formula  symmetry  method  bulk modulus B_0 [GPa]
Bi2Sn2InTl  Cm  PET-OMat-S (machine-learned potential)  38
Cd2O3H3Cl  Pnma  r2SCAN  36
ordered Hf0.5Zr0.5Fe2  F-43m  PBEsol  179
Cd2PbI6  R-3  r2SCAN+rVV10  17